Simulation summary

[PBEsol] TaNb2Ru5 (Pbam) (remark: without LO-TO splitting): maximum zone-center phonon frequency (no LO-TO splitting) = 257 1/cm
[PET-OMAD-S (machine-learned potential)] Al2SeS (R3m) (remark: without LO-TO splitting): maximum zone-center phonon frequency (no LO-TO splitting) = 395 1/cm